Computed values

Zn$_3$Hf$_3$C in Fd$\bar{3}$m, no. 227; DFT-r2SCAN; Hf RMS displacement per axis at 0 K: 0.029 Å; Zn RMS displacement per axis at 0 K: 0.042 Å; C RMS displacement per axis at 0 K: 0.053 Å
In$_3$Hg$_2$Ag$_3$Te$_8$ in P$\bar{4}$, no. 81; r²SCAN+rVV10; Ag RMS displacement per axis at 0 K: 0.055 Å; Hg RMS displacement per axis at 0 K: 0.049 Å; In RMS displacement per axis at 0 K: 0.045 Å; Te RMS displacement per axis at 0 K: 0.043 Å
Mn$_2$GeO$_4$ in Pbam, no. 55; r²SCAN+U; Mn RMS displacement per axis at 0 K: 0.042 Å; Ge RMS displacement per axis at 0 K: 0.033 Å; O RMS displacement per axis at 0 K: 0.053 Å
Mg3MnO4 in Pmmm; r²SCAN+U; Mg RMS displacement per axis at 0 K: 0.048 Å; Mn RMS displacement per axis at 0 K: 0.040 Å; O RMS displacement per axis at 0 K: 0.052 Å
Rh$_2$CaB$_2$ in Fddd, no. 70; DFT-r2SCAN; Ca RMS displacement per axis at 0 K: 0.053 Å; Rh RMS displacement per axis at 0 K: 0.032 Å; B RMS displacement per axis at 0 K: 0.061 Å
AgMgY in P$\bar{6}$2m, no. 189; DFT-r2SCAN; Y RMS displacement per axis at 0 K: 0.045 Å; Mg RMS displacement per axis at 0 K: 0.061 Å; Ag RMS displacement per axis at 0 K: 0.044 Å
WScN$_3$ in P2$_1$/m, no. 11; DFT-r2SCAN; Sc RMS displacement per axis at 0 K: 0.041 Å; W RMS displacement per axis at 0 K: 0.026 Å; N RMS displacement per axis at 0 K: 0.054 Å
GaP in P4$_2$/mnm, no. 136; DFT-r2SCAN; Ga RMS displacement per axis at 0 K: 0.043 Å; P RMS displacement per axis at 0 K: 0.047 Å
AgMgP in F$\bar{4}$3m, no. 216; DFT-r2SCAN; Mg RMS displacement per axis at 0 K: 0.060 Å; Ag RMS displacement per axis at 0 K: 0.049 Å; P RMS displacement per axis at 0 K: 0.052 Å
Ir$_2$NiBa$_3$O$_9$ in P6$_3$/mmc, no. 194; r²SCAN+U; Ba RMS displacement per axis at 0 K: 0.037 Å; Ni RMS displacement per axis at 0 K: 0.040 Å; Ir RMS displacement per axis at 0 K: 0.027 Å; O RMS displacement per axis at 0 K: 0.061 Å
Cr$_2$MnNiO$_6$ in R3, no. 146; r²SCAN+U; Ni RMS displacement per axis at 0 K: 0.038 Å; Mn RMS displacement per axis at 0 K: 0.033 Å; Cr RMS displacement per axis at 0 K: 0.035 Å; O RMS displacement per axis at 0 K: 0.049 Å
Ta$_2$La$_2$O$_7$F$_2$ in C2/m, no. 12; DFT-r2SCAN; La RMS displacement per axis at 0 K: 0.032 Å; Ta RMS displacement per axis at 0 K: 0.027 Å; O RMS displacement per axis at 0 K: 0.058 Å; F RMS displacement per axis at 0 K: 0.063 Å
In2TiO5 in Pnma; DFT-r2SCAN; In RMS displacement per axis at 0 K: 0.034 Å; Ti RMS displacement per axis at 0 K: 0.038 Å; O RMS displacement per axis at 0 K: 0.056 Å
GdTi2O5 in Pbam; r²SCAN+U; Gd RMS displacement per axis at 0 K: 0.032 Å; Ti RMS displacement per axis at 0 K: 0.038 Å; O RMS displacement per axis at 0 K: 0.057 Å
SrGeIrO$_6$ in P$\bar{3}$1c, no. 163; DFT-r2SCAN; Sr RMS displacement per axis at 0 K: 0.041 Å; Ge RMS displacement per axis at 0 K: 0.036 Å; Ir RMS displacement per axis at 0 K: 0.027 Å; O RMS displacement per axis at 0 K: 0.055 Å
MnGeO4 in Cmmm; r²SCAN+U; Mn RMS displacement per axis at 0 K: 0.032 Å; Ge RMS displacement per axis at 0 K: 0.032 Å; O RMS displacement per axis at 0 K: 0.050 Å